First-principles data

vdW-DF3-opt2 run on MgCd3 [Pm-3m] finished: unit cell volume = 83.61 Å³, number of formula units Z = 1